When BeZnSi2As4 [I-4] is calculated with r2SCAN with spin–orbit coupling, the undoped conductivity over relaxation time (a, 900 K) is 0.0032 ×10¹⁸ per Ω m s and the undoped conductivity over relaxation time (c, 900 K) is 0.0033 ×10¹⁸ per Ω m s.

We ran r2SCAN+DMFT at 600 K with a fixed double counting, paramagnetic on spinel MgTi2S4 [Fd-3m] (double counting: fixed, bands: r2scan, kelvin: 600) and found that its paramagnet's gap by DMFT is 0.0 eV, its paramagnet's largest lasting local moment along one axis by DMFT is 0.60 μB and its largest instantaneous local moment along one axis by DMFT is 1.51 μB.

When ErTi$_{2}$Ga$_{4}$ [I4/mmm, No. 139] is calculated with r2SCAN meta-GGA, the elastic constant (C11) is 199 GPa, the elastic constant (C12) is 83.7 GPa, the elastic constant (C13) is 52.2 GPa, the elastic constant (C33) is 174 GPa, the elastic constant (C44) is 51.5 GPa and the elastic constant (C66) is 102 GPa.

When TiFe$_{4}$Al$_{8}$ [I4/mmm, No. 139] is calculated with r2SCAN meta-GGA, the volume is 14 Å³ per atom.

When V$_{4}$O$_{3}$F$_{9}$ [P1, No. 1] is calculated with r2SCAN+U, the effective density of valence states at 300 K is 4.4e+20 per cm³, the distance to the next valence band of its spin is 0.03 eV and the distance to the valence top of the other spin is 0.05 eV.

We ran r2SCAN meta-GGA on Mn4Pd5Pt [C2/m] and found that its states at the Fermi level per eV per atom of its element (Mn 3d) is 0.17, its states at the Fermi level per eV per atom of its element (Pd 4d) is 0.21 and its states at the Fermi level per eV per atom of its element (Pt 5d) is 0.24.

When Ag$_{2}$In [C2/c, No. 15] is calculated with r2SCAN meta-GGA, the width of hyperbolic range is 0.00 eV and the mean interband ε2 from 800 to 2500 nm is 31.

We ran r2SCAN meta-GGA on Pt$_{3}$BBi [C2/m, No. 12] and found that its calculated band gap with spin-orbit coupling is 0.00 eV.

When Pt2ZrAl [P63/mmc] is calculated with r2SCAN meta-GGA, the plasma frequency is 4.16 eV, the rms Fermi velocity is 4.37 ×10⁵ m/s, the resistivity times mean free path is 14.2 ×10⁻¹⁶ Ω m², the lowest plasma frequency is 3.25 eV, the highest plasma frequency is 4.55 eV and the resistivity times mean free path along best axis is 12.2 ×10⁻¹⁶ Ω m².

When CdAlSbTe [Pca2$_{1}$, No. 29] is calculated with r2SCANh, the static dielectric constant is 11.

We ran HSE06 with spin-orbit coupling on Sc$_{4}$GeSe$_{3}$ [I4/mmm, No. 139] and found that its calculated band gap is 0.0 eV.

When FeIr$_{2}$Rh [I$\bar{4}$m2, No. 119] is calculated with r2SCAN meta-GGA, the lattice constant a is 3.801 Å, the lattice constant c is 7.566 Å, the density is 16.50 g/cm³, the mean distance to the nearest neighbour is 2.681 Å, the shortest distance from Rh to its first shell of neighbours is 2.681 Å and the longest distance from Rh to its first shell of neighbours is 2.688 Å.